Simulation summary

compound, symmetry, functional, result
MnNiPd6, P4/mmm, r²SCAN, magnetic moment on the manganese atom 4.17 μ_B; magnetic moment on the nickel atom 1.09 μ_B
triclinic Mn2Na10O9, P-1, r2SCAN+U, magnetic moment on the manganese atom 2.38 μ_B
Ba2CrNpO6, Fm-3m, r2SCAN+U, magnetic moment on the chromium atom 2.45 μ_B; magnetic moment on the neptunium atom -1.76 μ_B
TiTa2Fe8Al, P3m1, r²SCAN, magnetic moment on the titanium atom -0.84 μ_B; magnetic moment on the aluminum atom -0.10 μ_B
U2O2Te, I4/mmm, r²SCAN, magnetic moment on the uranium atom 2.27 μ_B; magnetic moment on the oxygen atom -0.03 μ_B
NaPdNp2Se4, Cmcm, r²SCAN, magnetic moment on the palladium atom -0.15 μ_B; magnetic moment on the neptunium atom 3.55 μ_B
monoclinic RuZnSr2O6, P21/c, r²SCAN, magnetic moment on the ruthenium atom 1.08 μ_B
Y2Ni3RhP4, P-4m2, r²SCAN, magnetic moment on the rhodium atom 0.16 μ_B
tetragonal Al4Ni15Sc, P4/mmm, r²SCAN, magnetic moment on the scandium atom -0.08 μ_B
rhombohedral Ba3SbO6, R-3, r²SCAN, magnetic moment on the oxygen atom 0.16 μ_B
tetragonal RhCo2Ta, P4/mmm, r²SCAN, magnetic moment on the tantalum atom -0.30 μ_B; magnetic moment on the cobalt atom 1.23 μ_B; magnetic moment on the rhodium atom 0.04 μ_B
triclinic CoV3Sb2P6O24, P1, r2SCAN+U, magnetic moment on the cobalt atom 2.56 μ_B
tetragonal NiY5Se4, I4/m, r²SCAN, magnetic moment on the nickel atom -0.08 μ_B
monoclinic V3MnO8, Cm, r2SCAN+U, magnetic moment on the manganese atom 3.47 μ_B
cubic AuEuCaAs, F-43m, r²SCAN, magnetic moment on the europium atom 6.84 μ_B; magnetic moment on the arsenic atom -0.07 μ_B
monoclinic V2Eu3O8, C2, r²SCAN, magnetic moment on the vanadium atom 0.21 μ_B
Tl2ScPaSe4, P2/m, r2SCAN+rVV10, magnetic moment on the scandium atom 0.19 μ_B; magnetic moment on the protactinium atom 1.15 μ_B
monoclinic O2Zn2F6, P2/c, r2SCAN+rVV10, magnetic moment on the zinc atom 0.17 μ_B; magnetic moment on the oxygen atom -0.32 μ_B
monoclinic MnRb3O4, C2, r2SCAN+U, magnetic moment on the manganese atom 1.56 μ_B
rhombohedral Ni6EuS8, R-3, r²SCAN, magnetic moment on the europium atom 6.71 μ_B; magnetic moment on the nickel atom -0.23 μ_B
rhombohedral Al2ScY4, R-3m, r²SCAN, magnetic moment on the scandium atom 0.47 μ_B; magnetic moment on the aluminum atom -0.05 μ_B
monoclinic C8H12CuN4O6V2, P21/c, r2SCAN+rVV10, magnetic moment on the copper atom 0.66 μ_B
Ti3SBr4Cl3, P3, r2SCAN+U+rVV10, magnetic moment on the titanium atom 0.82 μ_B
tetragonal GaCoMn2C, P4/mmm, r²SCAN, magnetic moment on the manganese atom 2.94 μ_B; magnetic moment on the cobalt atom 1.17 μ_B; magnetic moment on the gallium atom -0.18 μ_B; magnetic moment on the carbon atom -0.16 μ_B
monoclinic TaCrSe5, P21/m, r2SCAN+rVV10, magnetic moment on the chromium atom 2.82 μ_B; magnetic moment on the tantalum atom 0.04 μ_B
orthorhombic AuNiAgO4, Imma, r2SCAN+U, magnetic moment on the nickel atom 1.62 μ_B; magnetic moment on the gold atom -0.05 μ_B
rhombohedral PuLa6O12, R-3, r2SCAN+U, magnetic moment on the plutonium atom 2.18 μ_B
trigonal V2BaCl6, P-31m, r2SCAN+U+rVV10, magnetic moment on the vanadium atom 2.51 μ_B
trigonal NiLiRb2Cl6, P-3m1, r2SCAN+U+rVV10, magnetic moment on the nickel atom 1.35 μ_B; magnetic moment on the chlorine atom -0.05 μ_B
tetragonal MnTaY2Si2, P-4m2, r²SCAN, magnetic moment on the yttrium atom 0.12 μ_B; magnetic moment on the tantalum atom -0.35 μ_B; magnetic moment on the manganese atom 3.18 μ_B; magnetic moment on the silicon atom -0.05 μ_B
Ti3NiAl3Si2, P-62m, r²SCAN, magnetic moment on the titanium atom 0.37 μ_B; magnetic moment on the nickel atom 0.08 μ_B
tetragonal PtCuSr2O6, I4/m, r²SCAN, magnetic moment on the copper atom 0.80 μ_B; magnetic moment on the platinum atom 0.50 μ_B